Mn₂Br₃F (space group No. 12) / r2SCAN+U+rVV10 / exfoliation energy: 8.7 meV/Å² / exfoliation energy: 33 meV/atom / exfoliation energy relative to a lower-energy bulk stacking: 10.3 meV/Å² / ionization potential of the 2D sheet: 6.79 eV
YGaTe3 (space group Ama2) / r2SCAN+rVV10 / exfoliation energy: 10.6 meV/Å² / exfoliation energy: 32 meV/atom / exfoliation energy relative to a lower-energy bulk stacking: 15.0 meV/Å² / ionization potential of the 2D sheet: 5.55 eV
NiCoS₄ (space group No. 12) / r2SCAN+rVV10 / exfoliation energy: 39.7 meV/Å² / exfoliation energy: 128 meV/atom / exfoliation energy of the unrelaxed monolayer: 48.8 meV/Å² / exfoliation energy relative to a lower-energy bulk stacking: 40.5 meV/Å² / Fermi-level DOS of the isolated layer: 0.49 per eV per atom
CoPtTe₄ (space group No. 12) / r2SCAN+rVV10 / exfoliation energy: 36.6 meV/Å² / exfoliation energy: 163 meV/atom / exfoliation energy relative to a lower-energy bulk stacking: 37.2 meV/Å² / Fermi-level DOS of the isolated layer: 0.31 per eV per atom / single-layer work function Φ: 5.10 eV
FeNb2S6 (space group C2/m) / r2SCAN+rVV10 / exfoliation energy: 21.9 meV/Å² / exfoliation energy: 71 meV/atom / Fermi-level DOS of the isolated layer: 0.18 per eV per atom / valence–conduction band overlap in the monolayer: 0.61 eV / single-layer work function Φ: 5.60 eV
Bi2Sb2TeSe5 (space group Pm) / r2SCAN+rVV10 / exfoliation energy: 19.1 meV/Å² / ionisation energy of a free-standing layer: 5.68 eV / areal magnetization of an isolated monolayer: 0 μB per nm² / calculated difference between the minimum direct gap and the fundamental band gap of the freestanding monolayer: 0.32 eV / calculated band gap shift of the free-standing single layer relative to the bulk: 0.53 eV
TaNi₂Se₃ (space group No. 11) / r2SCAN+rVV10 / exfoliation energy: 22.8 meV/Å²